According to r2SCAN+rVV10, Rb2NaP [P63/mmc] has a compression modulus of 18 GPa.
According to DFT-LDA, ordered Sn0.25Si0.75 [Cm] has a formation energy per atom of 0.10 eV atom⁻¹.